When Ba4SiBr4 (P-1) is calculated with GGA-PBEsol, the volume of the conventional unit cell (Z = 1) is 378.1 Å³.
When HfZrSi2O8 (P-4m2) is calculated with GGA-PBEsol, the volume of the conventional unit cell is 135.8 Å³ and the number of atoms in the cell is 12.
We ran r²SCAN on HgZnAs2P2 (P21/c) and found that its volume of the conventional unit cell (24 atoms) is 558.0 Å³ and its volume per atom is 23.25 Å³.
When SbPO5 (C2/c) is calculated with LDA, the volume of the conventional unit cell (28 atoms) is 343.2 Å³ and the volume per atom is 12.26 Å³.
We ran r²SCAN on TiNb3P4 (Pmm2) and found that its volume of the conventional unit cell (8 atoms) is 122.3 Å³.
We ran LAK on Hf2Al (P63/mmc) and found that its volume of the conventional unit cell is 121.9 Å³ and its number of atoms in the cell is 6.
We ran MACE-MPA-0 (machine-learned potential) on MgNi4Ga3 (R-3m) and found that its volume of the conventional unit cell (hexagonal axes) is 305.5 Å³ and its number of formula units Z is 3.
When ErPt2 (Fd-3m) is calculated with LDA, the volume of the conventional unit cell is 421.2 Å³, the number of formula units Z is 8 and the volume per atom is 17.55 Å³.
We ran r²SCAN on orthorhombic SrSnO3 (Pnma) and found that its volume of the conventional unit cell is 265.2 Å³ and its number of atoms in the cell is 20.
We ran LDA on Ti3In2Ga3 (P-6m2) and found that its volume of the conventional unit cell (Z = 1) is 136.4 Å³.
We ran GFN1-xTB (tight binding) on Al2PAs (Cm) and found that its volume of the conventional unit cell (24 atoms) is 515.2 Å³.
When Hf5Bi4 (I4/m) is calculated with BEEF-vdW, the volume of the conventional unit cell (18 atoms) is 473.7 Å³.